PET-MAD-S 1.6 (machine-learned potential) run on Cs2Cu2Cl2IBr [Amm2, no. 38], +1.5% [001] uniaxial strain finished: lowest optical phonon at the zone centre (negative if imaginary) = 38.03 cm⁻¹
DFT (r2SCAN) run on CaSiTeO6 [P6_322, no. 182] finished: net magnetic moment = 0.00 μB per atom
DD-RSH-CAM run on YAG (Y3Al5O12) [Ia-3d], Mg on Y's site finished: emission width at 300 K (electron capture at charge 0) = 0.83 eV
hybrid DFT (HSE06) run on Sr9Sn3N2 [P-3m1, no. 164] finished: calculated band gap = 0.00 eV